DFT results

With r2SCAN+rVV10, we obtain for BeCs2I5 (space group Cm) a nearest neighbours (Be–I) of 2.39 Å, a nearest neighbours (I–I) of 3.33 Å and a nearest neighbours (Cs–I) of 3.79 Å.
Calculations on Ga8AgY2 (space group P4/mmm) with r2SCAN yield a nearest neighbours (Ag–Ga) of 2.63 Å, a nearest neighbours (Ga–Ga) of 2.92 Å and a nearest neighbours (Y–Ga) of 2.98 Å.
Calculations on Sc2Zr3Sb3 (space group P63/mcm) with r2SCAN yield a nearest neighbours (Sc–Sc) of 2.89 Å and a nearest neighbours (Zr–Sb) of 2.89 Å.
With r2SCAN, we obtain for Sc5Zr3 (space group Cmmm) a nearest neighbours (Sc–Zr) of 3.16 Å, a nearest neighbours (Zr–Zr) of 3.16 Å and a nearest neighbours (Sc–Sc) of 3.23 Å.
Calculations on MnTi4Hf (space group C2/m) with r2SCAN yield a nearest neighbours (Ti–Mn) of 2.40 Å and a nearest neighbours (Hf–Mn) of 2.76 Å.
Calculations on PuLi2Rb2O4 (space group C2/m) with r2SCAN+U yield a nearest neighbours (Li–O) of 1.96 Å, a nearest neighbours (Pu–O) of 2.22 Å and a nearest neighbours (Rb–O) of 2.94 Å.
Calculations on RuAgNaCl6 (space group P-31c) with r2SCAN yield a nearest neighbours (Ru–Cl) of 2.35 Å, a nearest neighbours (Na–Cl) of 2.72 Å and a nearest neighbours (Ag–Cl) of 2.74 Å.
Calculations on Ag3SrF12 (space group R-3c) with r2SCAN yield a nearest neighbours (Ag–F) of 1.91 Å and a nearest neighbours (Sr–F) of 2.60 Å.
With r2SCAN, we obtain for TbAsSe (space group Pnma) a nearest neighbours (As–As) of 2.56 Å and a nearest neighbours (Tb–Se) of 2.89 Å.
With r2SCAN, we obtain for SrB2O4 (space group P21/c) a nearest neighbours (B–O) of 1.43 Å and a nearest neighbours (Sr–O) of 2.51 Å.
With r2SCAN+U, we obtain for FeMg2O4 (space group Cmmm) a nearest neighbours (Fe–O) of 1.86 Å and a nearest neighbours (Mg–O) of 2.06 Å.
Calculations on AlGaNi4Zr2 (space group P-3m1) with r2SCAN yield a nearest neighbours (Ni–Al) of 2.44 Å, a nearest neighbours (Ni–Ga) of 2.44 Å and a nearest neighbours (Zr–Ni) of 2.69 Å.
Calculations on Al5Ba3 (space group P63/mmc) with r2SCAN yield a nearest neighbours (Al–Al) of 2.72 Å and a nearest neighbours (Ba–Al) of 3.49 Å.
Calculations on SnMnBaSe4 (space group Fdd2) with r2SCAN+rVV10 yield a nearest neighbours (Mn–Se) of 2.50 Å, a nearest neighbours (Sn–Se) of 2.52 Å and a nearest neighbours (Ba–Se) of 3.35 Å.
With r2SCAN, we obtain for Ru2Er3Ge3 (space group Cmcm) a nearest neighbours (Ru–Ge) of 2.42 Å and a nearest neighbours (Er–Ge) of 2.91 Å.
With r2SCAN, we obtain for SnGeF6 (space group C2/m) a nearest neighbours (Ge–F) of 1.80 Å and a nearest neighbours (Sn–F) of 2.49 Å.
With r2SCAN, we obtain for Mg5Cu4Zn (space group P4/mmm) a nearest neighbours (Mg–Cu) of 2.70 Å and a nearest neighbours (Mg–Zn) of 2.81 Å.
Calculations on SnK2Si3O9 (space group R3) with r2SCAN yield a nearest neighbours (Si–O) of 1.61 Å, a nearest neighbours (Sn–O) of 2.05 Å and a nearest neighbours (K–O) of 2.71 Å.
Calculations on MnLi2NaH6 (space group R3) with r2SCAN yield a nearest neighbours (Mn–H) of 1.62 Å, a nearest neighbours (Li–H) of 1.91 Å and a nearest neighbours (Na–H) of 2.15 Å.
With r2SCAN+rVV10, we obtain for C6H6NO6PZn (space group P21/m) a nearest neighbours (Zn–O) of 2.03 Å.
With r2SCAN, we obtain for Ba2Ca(PO4)2 (space group C2/m) a nearest neighbours (P–O) of 1.54 Å, a nearest neighbours (Ca–O) of 2.24 Å and a nearest neighbours (Ba–O) of 2.75 Å.
With r2SCAN+rVV10, we obtain for C16H6N4O4 (space group P21) a nearest neighbours (C–H) of 1.08 Å, a nearest neighbours (C–N) of 1.16 Å, a nearest neighbours (O–N) of 1.22 Å and a nearest neighbours (C–C) of 1.36 Å.
With r2SCAN, we obtain for ScCsF4 (space group Cmcm) a nearest neighbours (Sc–F) of 1.97 Å and a nearest neighbours (Cs–F) of 2.96 Å.
With r2SCAN, we obtain for Sc3HfPd4 (space group R-3m) a nearest neighbours (Hf–Pd) of 2.75 Å and a nearest neighbours (Sc–Pd) of 2.80 Å.